orthorhombic In4PdSr (Cmcm) by r2SCAN meta-GGA => rms displacement along one axis at 298 K (Sr) 0.106 Å, rms displacement along one axis at 298 K (Pd) 0.099 Å, rms displacement along one axis at 298 K (In) 0.116 Å
orthorhombic YbBr2 (Pbcn) by r2SCAN+rVV10 => rms displacement along one axis at 298 K (Yb) 0.137 Å, rms displacement along one axis at 298 K (Br) 0.159 Å
rhombohedral ScFe2BiO6 (R3) by r2SCAN+U => rms displacement along one axis at 298 K (Bi) 0.078 Å, rms displacement along one axis at 298 K (Fe) 0.069 Å, rms displacement along one axis at 298 K (Sc) 0.070 Å, rms displacement along one axis at 298 K (O) 0.080 Å
tetragonal BeZnSi2N4 (I-4) by r2SCAN meta-GGA => rms displacement along one axis at 298 K (Zn) 0.061 Å, rms displacement along one axis at 298 K (Be) 0.070 Å, rms displacement along one axis at 298 K (Si) 0.050 Å, rms displacement along one axis at 298 K (N) 0.057 Å